Calculations on Mg7Pd2Ag (P3m1) with r2SCAN meta-GGA yield an optical absorption per unit volume of a small spherical particle in water between 400 and 700 nm of 24 μm²/μm³ and an optical absorption per unit volume of a small spherical particle in water between 700 and 1350 nm of 1.6 μm²/μm³.
Calculations on Pd3Li2B (P4_332, No. 212) with r2SCAN meta-GGA yield an optical absorption per unit volume of a small spherical particle in water between 400 and 700 nm of 19 μm²/μm³ and an optical absorption per unit volume of a small spherical particle in water between 700 and 1350 nm of 5.9 μm²/μm³.
With r2SCAN meta-GGA, we obtain for RhZn2 (Cmcm) an optical absorption per unit volume of a small spherical particle in water between 400 and 700 nm of 18 μm²/μm³ and an optical absorption per unit volume of a small spherical particle in water between 700 and 1350 nm of 4.6 μm²/μm³.
Calculations on SnGa3Pd4La2 (P-4m2, No. 115) with r2SCAN meta-GGA yield an optical absorption per unit volume of a small spherical particle in water between 400 and 700 nm of 28 μm²/μm³ and an optical absorption per unit volume of a small spherical particle in water between 700 and 1350 nm of 4.8 μm²/μm³.
Calculations on SnRh3CaSi (P-6m2, No. 187) with r2SCAN meta-GGA yield an optical absorption per unit volume of a small spherical particle in water between 400 and 700 nm of 24 μm²/μm³ and an optical absorption per unit volume of a small spherical particle in water between 700 and 1350 nm of 3.9 μm²/μm³.
Calculations on Ni2ScP2 (P4/nmm, No. 129) with r2SCAN meta-GGA yield an optical absorption per unit volume of a small spherical particle in water between 400 and 700 nm of 15 μm²/μm³ and an optical absorption per unit volume of a small spherical particle in water between 700 and 1350 nm of 5.5 μm²/μm³.
With r2SCAN meta-GGA, we obtain for CdPtSr (Pnma, No. 62) an optical absorption per unit volume of a small spherical particle in water between 400 and 700 nm of 21 μm²/μm³ and an optical absorption per unit volume of a small spherical particle in water between 700 and 1350 nm of 6.8 μm²/μm³.
With r2SCAN meta-GGA, we obtain for Zr3HfSb2 (P-4m2, No. 115) an optical absorption per unit volume of a small spherical particle in water between 400 and 700 nm of 15 μm²/μm³ and an optical absorption per unit volume of a small spherical particle in water between 700 and 1350 nm of 6.2 μm²/μm³.
With r2SCAN meta-GGA, we obtain for Zn2Mg9Sr (I4_1/amd, No. 141) an optical absorption per unit volume of a small spherical particle in water between 400 and 700 nm of 8.9 μm²/μm³ and an optical absorption per unit volume of a small spherical particle in water between 700 and 1350 nm of 2.2 μm²/μm³.
Calculations on InPd2Zr3 (P4/mmm, No. 123) with r2SCAN meta-GGA yield an optical absorption per unit volume of a small spherical particle in water between 400 and 700 nm of 20 μm²/μm³ and an optical absorption per unit volume of a small spherical particle in water between 700 and 1350 nm of 5.7 μm²/μm³.
With r2SCAN meta-GGA, we obtain for Ni6Y12Sr (Im-3, No. 204) an optical absorption per unit volume of a small spherical particle in water between 400 and 700 nm of 19 μm²/μm³ and an optical absorption per unit volume of a small spherical particle in water between 700 and 1350 nm of 5.6 μm²/μm³.
Calculations on In6Mg6Sr (Immm, No. 71) with r2SCAN meta-GGA yield an optical absorption per unit volume of a small spherical particle in water between 400 and 700 nm of 8.9 μm²/μm³ and an optical absorption per unit volume of a small spherical particle in water between 700 and 1350 nm of 2.9 μm²/μm³.
Calculations on Ag6Mg6Ca (Immm, No. 71) with r2SCAN meta-GGA yield an optical absorption per unit volume of a small spherical particle in water between 400 and 700 nm of 26 μm²/μm³ and an optical absorption per unit volume of a small spherical particle in water between 700 and 1350 nm of 1.5 μm²/μm³.
With r²SCAN+rVV10, we obtain for TaSnS4 (C2/m, No. 12) an optical absorption per unit volume of a small spherical particle in water between 400 and 700 nm of 16 μm²/μm³ and an optical absorption per unit volume of a small spherical particle in water between 700 and 1350 nm of 5.7 μm²/μm³.
With r2SCAN meta-GGA, we obtain for AuAg2Mg3Y3 (P-62m, No. 189) an optical absorption per unit volume of a small spherical particle in water between 400 and 700 nm of 26 μm²/μm³ and an optical absorption per unit volume of a small spherical particle in water between 700 and 1350 nm of 5.6 μm²/μm³.
Calculations on PdIr (Pmmn, No. 59) with r2SCAN meta-GGA yield an optical absorption per unit volume of a small spherical particle in water between 400 and 700 nm of 7.6 μm²/μm³ and an optical absorption per unit volume of a small spherical particle in water between 700 and 1350 nm of 1.5 μm²/μm³.